First-principles data

LaRhPd (space group Imma), (011) surface, ending in Rh over La by r²SCAN → work function 2.91 eV
Cu6Ge (10-11) (space group R-3m), Cu-terminated, with Cu, Cu and Ge beneath by r²SCAN → work function 4.34 eV
TbIrSi (space group Pnma), (100) surface, ending in Ir over Si by r²SCAN → work function 5.10 eV
W6Fe7 mu phase (10-11), W-terminated, with Fe beneath by r²SCAN → work function 4.77 eV